Within r2SCAN+U, tetragonal CaFeO₄Sr (space group I4mm) is found to have a site moments (Fe) of 3.45 μB.
orthorhombic Cs₂F₆V (space group Cmcm) was studied in r2SCAN+U, where its site moments (V) equals 0.76 μB.
tetragonal CoRh₂V (space group P4/mmm) was studied in r²SCAN, where its site moments (V) equals -1.01 μB, its site moments (Co) equals 2.03 μB and its site moments (Rh) equals 0.41 μB.
triclinic MnO₆V₂Zr (space group P1) was studied in r2SCAN+U, where its site moments (Mn) equals 4.15 μB.
monoclinic CoNiPt (space group P2₁/m) was studied in r²SCAN, where its site moments (Co) equals 2.08 μB, its site moments (Ni) equals 0.91 μB and its site moments (Pt) equals 0.35 μB.
Within r2SCAN+rVV10, monoclinic AgLa₄SeTe₂ (space group P2/m) is found to have a site moments (Ag) of 0.05 μB.
rhombohedral HgI₆PaTl₂ (space group R3) was studied in r2SCAN+rVV10, where its site moments (Pa) equals 1.03 μB.
Within r2SCAN+rVV10, monoclinic Rb₂SrTe₄U (space group P2/m) is found to have a site moments (U) of 2.17 μB.